Computed values

formula & symmetry & theory & result \\
\hline
HfSb & P2$_1$3 & DFT (r2SCAN) & r2SCAN plasma frequency 4.13 eV; line resistivity at 8 nm linewidth and 300 K (square cross-section, r2SCAN) 41.1 μΩ-cm; electron-phonon resistivity at 77 K in the Ziman approximation 3.90 μΩ-cm; temperature coefficient of resistivity (TCR) due to electron-phonon scattering at 300 K, calculated with r2SCAN 0.35 % per K; Drude relaxation time at 300 K (r2SCAN) 13.4 fs; ratio of the largest to the smallest principal resistivity calculated with r2SCAN 1 \\
CsIrAs & P4/nmm & DFT (r2SCAN) & r2SCAN plasma frequency 2.89 eV; line resistivity at 8 nm linewidth and 300 K (square cross-section, r2SCAN) 48.1 μΩ-cm; Ziman resistivity ρ$_e$-ph at T = 77 K (r²SCAN) 6.80 μΩ-cm; temperature coefficient of resistivity (TCR) due to electron-phonon scattering at 300 K, calculated with r2SCAN 0.35 % per K; Drude relaxation time at 300 K (r2SCAN) 16.5 fs; ratio of the largest to the smallest principal resistivity calculated with r2SCAN 7.65 \\
Be$_2$PtRh & Fm$\bar{3}$m & DFT (r2SCAN) & r2SCAN plasma frequency 7.42 eV; line resistivity at 8 nm linewidth and 300 K (square cross-section, r2SCAN) 14.1 μΩ-cm; Ziman resistivity ρ$_e$-ph at T = 77 K (r²SCAN) 0.28 μΩ-cm; temperature coefficient of resistivity (TCR) due to electron-phonon scattering at 300 K, calculated with r2SCAN 0.43 % per K; Drude relaxation time at 300 K (r2SCAN) 32.3 fs; ratio of the largest to the smallest principal resistivity calculated with r2SCAN 1 \\
AuCu3-type Bi$_3$La & - & DFT (r2SCAN) & r2SCAN plasma frequency 6.52 eV; line resistivity at 8 nm linewidth and 300 K (square cross-section, r2SCAN) 49.5 μΩ-cm; Ziman resistivity ρ$_e$-ph at T = 77 K (r²SCAN) 8.38 μΩ-cm; temperature coefficient of resistivity (TCR) due to electron-phonon scattering at 300 K, calculated with r2SCAN 0.34 % per K; Drude relaxation time at 300 K (r2SCAN) 3.3 fs; ratio of the largest to the smallest principal resistivity calculated with r2SCAN 1 \\
CuHf$_2$Sb$_3$ & P$\bar{4}$m2 & DFT (r2SCAN) & r2SCAN plasma frequency 3.94 eV; line resistivity at 8 nm linewidth and 300 K (square cross-section, r2SCAN) 52.1 μΩ-cm; Ziman resistivity ρ$_e$-ph at T = 77 K (r²SCAN) 8.68 μΩ-cm; temperature coefficient of resistivity (TCR) due to electron-phonon scattering at 300 K, calculated with r2SCAN 0.35 % per K; Drude relaxation time at 300 K (r2SCAN) 7.1 fs; electrical resistivity anisotropy ratio (max/min) 4.01 \\
MAX-phase GaTi$_2$N & - & DFT (r2SCAN) & r2SCAN plasma frequency 3.77 eV; line resistivity at 8 nm linewidth and 300 K (square cross-section, r2SCAN) 34.5 μΩ-cm; Ziman resistivity ρ$_e$-ph at T = 77 K (r²SCAN) 2.10 μΩ-cm; temperature coefficient of resistivity (TCR) due to electron-phonon scattering at 300 K, calculated with r2SCAN 0.42 % per K; Drude relaxation time at 300 K (r2SCAN) 15.7 fs; electrical resistivity anisotropy ratio (max/min) 1.15 \\
AgRhTi$_4$ & P4/mmm & DFT (r2SCAN) & r2SCAN plasma frequency 3.39 eV; line resistivity at 8 nm linewidth and 300 K (square cross-section, r2SCAN) 36.9 μΩ-cm; Ziman resistivity ρ$_e$-ph at T = 77 K (r²SCAN) 3.33 μΩ-cm; temperature coefficient of resistivity (TCR) due to electron-phonon scattering at 300 K, calculated with r2SCAN 0.37 % per K; Drude relaxation time at 300 K (r2SCAN) 17.6 fs; ratio of the largest to the smallest principal resistivity calculated with r2SCAN 1.92 \\
SrCaPd2H4 & P4mm & DFT (r2SCAN) & r2SCAN plasma frequency 4.12 eV; line resistivity at 8 nm linewidth and 300 K (square cross-section, r2SCAN) 11.1 μΩ-cm; Ziman resistivity ρ$_e$-ph at T = 77 K (r²SCAN) 1.41 μΩ-cm; phonon-limited temperature coefficient of resistivity α (300 K) 0.51 % per K; Drude relaxation time at 300 K (r2SCAN) 27.7 fs; ratio of the largest to the smallest principal resistivity calculated with r2SCAN 119.28 \\
Pd$_2$CaP$_2$ & I4/mmm & DFT (r2SCAN) & r2SCAN plasma frequency 5.10 eV; line resistivity at 8 nm linewidth and 300 K (square cross-section, r2SCAN) 20.0 μΩ-cm; Ziman resistivity ρ$_e$-ph at T = 77 K (r²SCAN) 3.48 μΩ-cm; temperature coefficient of resistivity (TCR) due to electron-phonon scattering at 300 K, calculated with r2SCAN 0.36 % per K; Drude relaxation time at 300 K (r2SCAN) 9.4 fs; electrical resistivity anisotropy ratio (max/min) 2.64 \\
CuZrSiP & P4/nmm & DFT (r2SCAN) & r2SCAN plasma frequency 3.28 eV; line resistivity at 8 nm linewidth and 300 K (square cross-section, r2SCAN) 49.0 μΩ-cm; Ziman resistivity ρ$_e$-ph at T = 77 K (r²SCAN) 1.21 μΩ-cm; temperature coefficient of resistivity (TCR) due to electron-phonon scattering at 300 K, calculated with r2SCAN 0.418 % per K; Drude relaxation time at 300 K (r2SCAN) 28.8 fs; electrical resistivity anisotropy ratio (max/min) 2.81 \\
Ba2Pt & R-3m & DFT (r2SCAN) & r2SCAN plasma frequency 2.60 eV; line resistivity at 8 nm linewidth and 300 K (square cross-section, r2SCAN) 56.6 μΩ-cm; Ziman resistivity ρ$_e$-ph at T = 77 K (r²SCAN) 5.01 μΩ-cm; temperature coefficient of resistivity (TCR) due to electron-phonon scattering at 300 K, calculated with r2SCAN 0.339 % per K; Drude relaxation time at 300 K (r2SCAN) 33.3 fs; electrical resistivity anisotropy ratio (max/min) 1.15 \\
CdPd$_2$Ra$_2$ & Immm & DFT (r2SCAN) & r2SCAN plasma frequency 3.88 eV; line resistivity at 8 nm linewidth and 300 K (square cross-section, r2SCAN) 59.0 μΩ-cm; Ziman resistivity ρ$_e$-ph at T = 77 K (r²SCAN) 14.94 μΩ-cm; temperature coefficient of resistivity (TCR) due to electron-phonon scattering at 300 K, calculated with r2SCAN 0.34 % per K; Drude relaxation time at 300 K (r2SCAN) 5.3 fs; electrical resistivity anisotropy ratio (max/min) 1.89 \\